Simulation summary

r²SCAN+SOC predicts that Cd₂Zn₂STe₂Se (Pm, No. 6) has a formation energy referenced to the Amm2 phases of Cd₂Zn₂STe₃ and Cd₂Zn₂SSe₃ of 15.61 meV atom⁻¹.